First-principles data

At the PBEsol+DMFT level, Nb4P5 (space group I4/m) shows an electronic heat capacity coefficient of 12.465 mJ/(mol K²). According to PBEsol+DMFT, Rh5Au (space group P4/mmm) has an electronic heat capacity coefficient of 23.064 mJ/(mol K²). At the PBEsol+DMFT level, CoAl5(10-10) surface (space group P-3m1, no. 164) (slab thickness = 9.7 Å) shows an electronic heat capacity coefficient of 11.610 mJ/(mol K²). According to PBEsol+DMFT, Mo2VSe6 (space group C2/m, no. 12) has an electronic heat capacity coefficient of 19.503 mJ/(mol K²). At the PBEsol+DMFT level, Ta5Mn4Ni (space group P4/mmm, no. 123) (+3% equibiaxial strain in (001)) shows an electronic heat capacity coefficient of 17.39 mJ/(mol K²). At the PBEsol+DMFT level, Mg2RuGa3 (space group R-3m) (-3% biaxial strain in the (0001) plane) shows an electronic heat capacity coefficient of 5.160 mJ/(mol K²). According to PBEsol+DMFT, LaMnAl4 (space group Pmma, no. 51) has an electronic heat capacity coefficient of 51.852 mJ/(mol K²). According to PBEsol+DMFT, HfTa2NbC4 (space group Pmmm, no. 47) has an electronic heat capacity coefficient of 6.584 mJ/(mol K²). According to PBEsol+DMFT, a (0001) film of Ru2IrO6 (about 8 Å thick ({111} on the underlying cubic axes), with Se for the outermost O) has an electronic heat capacity coefficient of 76.662 mJ/(mol K²). At the PBEsol+DMFT level, Ti4MoCu3 (space group P4/mmm) (-1.6% uniaxial strain along [100]) shows an electronic heat capacity coefficient of 47.176 mJ/(mol K²). At the PBEsol+DMFT level, MnRh3Al4 (space group P4/mmm, no. 123) shows an electronic heat capacity coefficient of 52.376 mJ/(mol K²). According to PBEsol+DMFT, Co2Pt3Ni2 (space group R3m) has an electronic heat capacity coefficient of 122.85 mJ/(mol K²). In the lab, CoSi (P213) shows a Sommerfeld coefficient of 1.3 mJ/(mol K²). According to PBEsol+DMFT, CsCl-type CoSi (space group Pm-3m, no. 221) has an electronic heat capacity coefficient of 6.630 mJ/(mol K²). According to PBEsol+DMFT, FeCuSn (space group Cmcm, no. 63) has an electronic heat capacity coefficient of 44.10 mJ/(mol K²). According to PBEsol+DMFT, MoIrGe (space group F-43m, no. 216) (using the TiIrGe cell parameters) has an electronic heat capacity coefficient of 7.806 mJ/(mol K²). According to PBEsol+DMFT, Rh4Co(110) surface (space group I4/m, no. 87) (slab thickness = 12.5 Å) has an electronic heat capacity coefficient of 43.200 mJ/(mol K²). According to PBEsol+DMFT, Ta3CrAl2C2 (space group P3m1, no. 156) has an electronic heat capacity coefficient of 8.664 mJ/(mol K²). According to PBEsol+DMFT, Pt5NiAg4 (space group P4/mmm, no. 123) has an electronic heat capacity coefficient of 37.73 mJ/(mol K²). At the PBEsol+DMFT level, Y2FeAl4Ge2 (space group I4/mmm) shows an electronic heat capacity coefficient of 10.593 mJ/(mol K²). According to PBEsol+DMFT, Cu2NiSiSe2Te2 (space group C2) has an electronic heat capacity coefficient of 25.728 mJ/(mol K²). At the PBEsol+DMFT level, TiNb2Mn3 (space group P4/mmm, no. 123) (under uniaxial strain of +3.6% in the [001] direction) shows an electronic heat capacity coefficient of 18.918 mJ/(mol K²). At the PBEsol+DMFT level, Hf2CrAg (space group P4/mmm, no. 123) shows an electronic heat capacity coefficient of 9.848 mJ/(mol K²). According to PBEsol+DMFT, ScTi5W2Zn4 (space group I4/mmm, no. 139) has an electronic heat capacity coefficient of 36.95 mJ/(mol K²). At the PBEsol+DMFT level, SrCoPdGa (space group P2_1/m, no. 11) (superlattice with 2/2 periodicity) shows an electronic heat capacity coefficient of 37.876 mJ/(mol K²).